hexagonal tungsten bronze-type AlF3, Al self-interstitial (Al_{i}) / HSE06 / ε(3+/+) − E_v: 4.43 eV / E_c − ε(3+/+): 5.82 eV / ε(+/0) − E_v: 8.62 eV / E_c − ε(+/0): 1.64 eV